Formula; Symmetry; Method; Result
C16H18Cs2N4O12V2; P-1; r2SCAN+rVV10; "C44 8.5 GPa; C55 12.9 GPa; C66 15.6 GPa; C14 -4.8 GPa; C15 -2.1 GPa; C16 22.3 GPa"
Ba1 Ni1 Si1; Pnma, No. 62; r2SCAN; "C44 25.1 GPa; C55 22.9 GPa; C66 9.2 GPa"
Co2 Ir1 O9 Sr3; C2, No. 5; r2SCAN+U; C46 -21.0 GPa